Simulation summary

We ran r2SCAN on intermetallic VCr3Ni3 (space group P2_1/m, no. 11) and found that its V/N is 11.9 Å³ per atom.
When the tin selenide Sn2Se3 (space group Cc, no. 9) is calculated with r2SCAN+rVV10, the energy above the hull (EAH) is 125 meV/atom, the E_coh is 3.34 eV atom⁻¹, the D_calc is 5.02 g/cm^3 and the formation energy per atom including spin-orbit coupling is -0.327 eV atom⁻¹.
When the (0001) surface of LaCo3Ga2 (space group P6/mmm) (ending in LaCo9 over La2Ga6 and, on the other side, ending in La2Ga6 over LaCo9) is calculated with r2SCAN, the surface energy γ̄ (mean of top and bottom surfaces) is 1.56 J m⁻² and the half the trace of the mean surface stress tensor (tensile positive) is 2.2 N/m.
We ran r2SCAN on the tantalum niobium arsenide TaNb2As (space group I-4, no. 82) and found that its density of states at the Fermi level is 0.54 per eV per atom.
We ran HSE06 on Sn2Sb2Te5 (space group P-3m1, no. 164) and found that its theoretical lowest direct band-gap energy E_dir is 0.503 eV.
We ran r2SCAN+rVV10 with HSE06 band edges on the hexagonal BN (0001)/cubic AlP (110) interface and found that its VBO (BN − AlP) is -0.840 eV and its CBO (BN − AlP) is 2.41 eV.
When Ca6Pb2N (space group Fm-3m) is calculated with r2SCAN, the number of interstitial electrons per formula unit is 0.51.
We ran r2SCAN on intermetallic Ti2Cr3Co (space group R-3m, no. 166) and found that its ratio of absorption cross-section to particle volume for a small sphere suspended in water at wavelengths of 400 to 700 nm is 9.9 μm²/μm³ and its ratio of absorption cross-section to particle volume for a small sphere suspended in water at wavelengths of 700 to 1350 nm is 3.3 μm²/μm³.